SSe [P1]
functional: r²SCAN with spin–orbit coupling
Seebeck coefficient along the maximum-conductivity direction at zero doping and T = 900 K: 132 μV/K
S (undoped, second-best conducting axis, 900 K): 291 μV/K
Seebeck coefficient α without doping (third most conductive axis, T = 900 K): 341 μV/K

BaCuTe3Y [Cmcm]
functional: HSE06 with spin–orbit coupling
undoped a-axis Seebeck coefficient at 600 K: -120 μV/K
undoped a-axis Seebeck coefficient at 900 K: -137 μV/K
b-axis Seebeck coefficient αb (undoped, T = 600 K): -54 μV/K
b-axis Seebeck coefficient αb (undoped, T = 900 K): -33 μV/K
undoped thermopower at 600 K with ∇T along c: 287 μV/K
undoped thermopower at 900 K with ∇T along c: 207 μV/K

SnTe [Pnma]
functional: r²SCAN with spin–orbit coupling
remark: The undoped crystal's own electrons and holes change the coefficient by 10 μV/K or more up to 10¹⁸ per cm³ at 300 K, up to 10¹⁹ at 600 K and up to 10²⁰ at 900 K, and the second set's often at heavier doping and lower temperature too. Those values, of which some even have their sign reversed, hang on the gap, and on giving electrons and holes the same relaxation time. r2SCAN usually makes a gap too narrow. HSE06 gives these bands a gap of 0.37 eV
undoped thermopower at room temperature with ∇T along c: 431 μV/K
undoped thermopower at 600 K with ∇T along c: 274 μV/K
undoped thermopower at 900 K with ∇T along c: 197 μV/K

GeTe6Ti [C2/m]
functional: r²SCAN with spin–orbit coupling
remark: The undoped crystal's own electrons and holes change the coefficient by 10 μV/K or more up to 10¹⁹ per cm³ at 600 K and up to 10²⁰ at 900 K, and the second set's often at heavier doping and lower temperature too. Those values, of which some even have their sign reversed, hang on the gap, and on giving electrons and holes the same relaxation time. r2SCAN usually makes a gap too narrow. HSE06 gives these bands a gap of 0.48 eV
300 K thermoelectric power (TEP) without doping: -96 μV/K
600 K thermoelectric power (TEP) without doping: -42 μV/K
900 K thermoelectric power (TEP) without doping: -12 μV/K

Al2BaSi2 [Pnma]
functional: HSE06 with spin–orbit coupling
300 K thermoelectric power (TEP) without doping: 8 μV/K
600 K thermoelectric power (TEP) without doping: -4 μV/K
900 K thermoelectric power (TEP) without doping: -10 μV/K

BaAgBiSe3 [P21/m]
functional: HSE06 with spin–orbit coupling
600 K thermoelectric power (TEP) without doping: -544 μV/K
900 K thermoelectric power (TEP) without doping: -388 μV/K

CdSiAsP [Cc]
functional: HSE06 with spin–orbit coupling
900 K thermoelectric power (TEP) without doping: -247 μV/K

CaCu2O2 [I4_1/amd]
functional: r²SCAN with spin–orbit coupling
undoped a-axis Seebeck coefficient at 900 K: -844 μV/K
undoped thermopower at 900 K with ∇T along c: -891 μV/K

BaYAgTe3 [Cmcm]
functional: r²SCAN with spin–orbit coupling
remark: The undoped crystal's own electrons and holes change the coefficient by 10 μV/K or more up to 10¹⁸ per cm³ at 900 K, and the second set's often at heavier doping and lower temperature too. Those values hang on the gap, and on giving electrons and holes the same relaxation time. r2SCAN usually makes a gap too narrow. HSE06 gives these bands a gap of 1.09 eV
undoped a-axis Seebeck coefficient at 600 K: -64 μV/K
undoped a-axis Seebeck coefficient at 900 K: -108 μV/K
b-axis Seebeck coefficient αb (undoped, T = 600 K): 40 μV/K
b-axis Seebeck coefficient αb (undoped, T = 900 K): 41 μV/K
undoped thermopower at 600 K with ∇T along c: 361 μV/K
undoped thermopower at 900 K with ∇T along c: 274 μV/K

cubic perovskite RbPbCl3 [Pm-3m]
functional: r²SCAN with spin–orbit coupling
600 K thermoelectric power (TEP) without doping: 72 μV/K
900 K thermoelectric power (TEP) without doping: 52 μV/K

OSb2Se2 [C2/m]
functional: HSE06 with spin–orbit coupling
900 K thermoelectric power (TEP) without doping: -580 μV/K

Ge7Si9 [Pm]
functional: HSE06 with spin–orbit coupling
Seebeck coefficient along the maximum-conductivity direction at zero doping and T = 600 K: 131 μV/K
Seebeck coefficient along the maximum-conductivity direction at zero doping and T = 900 K: 74 μV/K
S (undoped, second-best conducting axis, 600 K): -105 μV/K
S (undoped, second-best conducting axis, 900 K): -39 μV/K
Seebeck coefficient α without doping (third most conductive axis, T = 600 K): -163 μV/K
Seebeck coefficient α without doping (third most conductive axis, T = 900 K): -82 μV/K

Ag2CdSe2SnTe2 [Fmm2]
functional: HSE06 with spin–orbit coupling
undoped thermopower at room temperature with ∇T along c: -458 μV/K
undoped thermopower at 600 K with ∇T along c: -264 μV/K
undoped thermopower at 900 K with ∇T along c: -206 μV/K

Cu3S2Se2Ta [Cmm2]
functional: r²SCAN with spin–orbit coupling
900 K thermoelectric power (TEP) without doping: 147 μV/K

Ca6OSi2 [Fm-3m]
functional: HSE06 with spin–orbit coupling
600 K thermoelectric power (TEP) without doping: -463 μV/K
900 K thermoelectric power (TEP) without doping: -325 μV/K

Rh3Si2Y [Imma]
functional: r²SCAN with spin–orbit coupling
remark: The undoped crystal's own electrons and holes change the coefficient by 10 μV/K or more up to 10²¹ per cm³ at 300 K, up to 10²¹ at 600 K and up to 10²¹ at 900 K, and the second set's often at heavier doping and lower temperature too. Those values hang on the overlap, and on giving electrons and holes the same relaxation time
undoped a-axis Seebeck coefficient at room temperature: 13 μV/K
undoped a-axis Seebeck coefficient at 600 K: 22 μV/K
undoped a-axis Seebeck coefficient at 900 K: 29 μV/K
b-axis Seebeck coefficient αb (undoped, T = 300 K): 3 μV/K
b-axis Seebeck coefficient αb (undoped, T = 600 K): -1 μV/K
b-axis Seebeck coefficient αb (undoped, T = 900 K): -10 μV/K

NiO3Sr [P6_3mc]
functional: r²SCAN+U with spin–orbit coupling
undoped a-axis Seebeck coefficient at 900 K: 376 μV/K
undoped thermopower at 900 K with ∇T along c: -281 μV/K

Bi4Se3Te3 [Cm]
functional: HSE06 with spin–orbit coupling
Seebeck coefficient α without doping (third most conductive axis, T = 300 K): 268 μV/K
Seebeck coefficient α without doping (third most conductive axis, T = 600 K): 272 μV/K
Seebeck coefficient α without doping (third most conductive axis, T = 900 K): 252 μV/K

Ag2GeS4Sr [I222]
functional: r²SCAN with spin–orbit coupling
remark: The undoped crystal's own electrons and holes change the coefficient by 10 μV/K or more up to 10¹⁸ per cm³ at 900 K, and the second set's often at heavier doping and lower temperature too. Those values hang on the gap, and on giving electrons and holes the same relaxation time. r2SCAN usually makes a gap too narrow. HSE06 gives these bands a gap of 1.41 eV
600 K thermoelectric power (TEP) without doping: -184 μV/K
900 K thermoelectric power (TEP) without doping: -113 μV/K

Ag2F8PdSn [P-1]
functional: r²SCAN with spin–orbit coupling
remark: The undoped crystal's own electrons and holes change the coefficient by 10 μV/K or more up to 10¹⁸ per cm³ at 900 K, and the second set's often at heavier doping and lower temperature too. Those values hang on the gap, and on giving electrons and holes the same relaxation time. r2SCAN usually makes a gap too narrow. HSE06 gives these bands a gap of 2.94 eV; The holes are so heavy that they may hop rather than move in bands, which the calculation assumes
Seebeck coefficient along the maximum-conductivity direction at zero doping and T = 600 K: 30 μV/K
Seebeck coefficient along the maximum-conductivity direction at zero doping and T = 900 K: 76 μV/K
S (undoped, second-best conducting axis, 600 K): 477 μV/K
S (undoped, second-best conducting axis, 900 K): 208 μV/K
Seebeck coefficient α without doping (third most conductive axis, T = 600 K): -1107 μV/K
Seebeck coefficient α without doping (third most conductive axis, T = 900 K): -693 μV/K

Ag2CdSSnTe3 [Cm]
functional: HSE06 with spin–orbit coupling
Seebeck coefficient α without doping (third most conductive axis, T = 300 K): -876 μV/K
Seebeck coefficient α without doping (third most conductive axis, T = 600 K): -493 μV/K
Seebeck coefficient α without doping (third most conductive axis, T = 900 K): -356 μV/K

marcasite-type CoSb2
functional: HSE06 with spin–orbit coupling
undoped a-axis Seebeck coefficient at room temperature: 7 μV/K
undoped a-axis Seebeck coefficient at 600 K: 14 μV/K
undoped a-axis Seebeck coefficient at 900 K: 19 μV/K
b-axis Seebeck coefficient αb (undoped, T = 300 K): 1 μV/K
b-axis Seebeck coefficient αb (undoped, T = 600 K): -1 μV/K
b-axis Seebeck coefficient αb (undoped, T = 900 K): -7 μV/K

BiTeSe [C2/m]
functional: r²SCAN with spin–orbit coupling
remark: The undoped crystal's own electrons and holes change the coefficient by 10 μV/K or more up to 10¹⁹ per cm³ at 300 K, up to 10²⁰ at 600 K and up to 10²⁰ at 900 K, and the second set's often at heavier doping and lower temperature too. Those values, of which some even have their sign reversed, hang on the gap, and on giving electrons and holes the same relaxation time. r2SCAN usually makes a gap too narrow. HSE06 gives these bands a gap of 0.04 eV
300 K thermoelectric power (TEP) without doping: 79 μV/K
600 K thermoelectric power (TEP) without doping: 29 μV/K
900 K thermoelectric power (TEP) without doping: -6 μV/K

perovskite NO2SrTa
functional: r²SCAN with spin–orbit coupling
remark: The undoped crystal's own electrons and holes change the coefficient by 10 μV/K or more up to 10¹⁸ per cm³ at 900 K, and the second set's often at heavier doping and lower temperature too. Those values hang on the gap, and on giving electrons and holes the same relaxation time. r2SCAN usually makes a gap too narrow. HSE06 gives these bands a gap of 1.94 eV
undoped a-axis Seebeck coefficient at 600 K: -805 μV/K
undoped a-axis Seebeck coefficient at 900 K: -627 μV/K
undoped thermopower at 600 K with ∇T along c: 582 μV/K
undoped thermopower at 900 K with ∇T along c: 352 μV/K

Ba2O6RhTe [R-3m]
functional: r²SCAN with spin–orbit coupling
remark: The undoped crystal's own electrons and holes change the coefficient by 10 μV/K or more up to 10¹⁸ per cm³ at 900 K, and the second set's often at heavier doping and lower temperature too. Those values hang on the gap, and on giving electrons and holes the same relaxation time. r2SCAN usually makes a gap too narrow. HSE06 gives these bands a gap of 1.47 eV
600 K thermoelectric power (TEP) without doping: 534 μV/K
900 K thermoelectric power (TEP) without doping: 381 μV/K

NbP2 [C2/m]
functional: r²SCAN with spin–orbit coupling
remark: The undoped crystal's own electrons and holes change the coefficient by 10 μV/K or more up to 10²⁰ per cm³ at 300 K, up to 10²¹ at 600 K and up to 10²¹ at 900 K, and the second set's often at heavier doping and lower temperature too. Those values, of which some even have their sign reversed, hang on the overlap, and on giving electrons and holes the same relaxation time. r2SCAN can close a real gap. HSE06 gives these bands no gap
Seebeck coefficient along the maximum-conductivity direction at zero doping and T = 300 K: -2 μV/K
Seebeck coefficient along the maximum-conductivity direction at zero doping and T = 600 K: -24 μV/K
Seebeck coefficient along the maximum-conductivity direction at zero doping and T = 900 K: -42 μV/K
S (undoped, second-best conducting axis, 300 K): 63 μV/K
S (undoped, second-best conducting axis, 600 K): 53 μV/K
S (undoped, second-best conducting axis, 900 K): 29 μV/K

AgInS4Zr [Imma]
functional: HSE06 with spin–orbit coupling
undoped a-axis Seebeck coefficient at 900 K: -13 μV/K
b-axis Seebeck coefficient αb (undoped, T = 900 K): -419 μV/K
undoped thermopower at 900 K with ∇T along c: -439 μV/K

BaMg3Sn2 [C2/m]
functional: r²SCAN with spin–orbit coupling
remark: The undoped crystal's own electrons and holes change the coefficient by 10 μV/K or more up to 10²¹ per cm³ at 300 K, up to 10²¹ at 600 K and up to 10²¹ at 900 K, and the second set's often at heavier doping and lower temperature too. Those values hang on the overlap, and on giving electrons and holes the same relaxation time. r2SCAN can close a real gap. HSE06 gives these bands no gap
Seebeck coefficient α without doping (third most conductive axis, T = 300 K): 10 μV/K
Seebeck coefficient α without doping (third most conductive axis, T = 600 K): 28 μV/K
Seebeck coefficient α without doping (third most conductive axis, T = 900 K): 32 μV/K

Bi2O2Se [I4/mmm]
functional: HSE06 with spin–orbit coupling
600 K thermoelectric power (TEP) without doping: -319 μV/K
900 K thermoelectric power (TEP) without doping: -223 μV/K

HgSe2Zn [Cm]
functional: r²SCAN with spin–orbit coupling
remark: The undoped crystal's own electrons and holes change the coefficient by 10 μV/K or more up to 10¹⁸ per cm³ at 600 K and up to 10¹⁹ at 900 K, and the second set's often at heavier doping and lower temperature too. Those values, of which some even have their sign reversed, hang on the gap, and on giving electrons and holes the same relaxation time. r2SCAN usually makes a gap too narrow. HSE06 gives these bands a gap of 0.84 eV
Seebeck coefficient along the maximum-conductivity direction at zero doping and T = 300 K: -310 μV/K
Seebeck coefficient along the maximum-conductivity direction at zero doping and T = 600 K: -182 μV/K
Seebeck coefficient along the maximum-conductivity direction at zero doping and T = 900 K: -125 μV/K
S (undoped, second-best conducting axis, 300 K): -546 μV/K
S (undoped, second-best conducting axis, 600 K): -272 μV/K
S (undoped, second-best conducting axis, 900 K): -185 μV/K

Ag2CO3 [P21/m]
functional: HSE06 with spin–orbit coupling
900 K thermoelectric power (TEP) without doping: -251 μV/K

B4Ir4Y [P4_2/n]
functional: r²SCAN with spin–orbit coupling
remark: The undoped crystal's own electrons and holes change the coefficient by 10 μV/K or more up to 10²¹ per cm³ at 300 K, up to 10²¹ at 600 K and up to 10²¹ at 900 K, and the second set's often at heavier doping and lower temperature too. Those values hang on the overlap, and on giving electrons and holes the same relaxation time. r2SCAN can close a real gap. HSE06 gives these bands no gap
undoped a-axis Seebeck coefficient at room temperature: -3 μV/K
undoped a-axis Seebeck coefficient at 600 K: -16 μV/K
undoped a-axis Seebeck coefficient at 900 K: -26 μV/K
undoped thermopower at room temperature with ∇T along c: 14 μV/K
undoped thermopower at 600 K with ∇T along c: 22 μV/K
undoped thermopower at 900 K with ∇T along c: 32 μV/K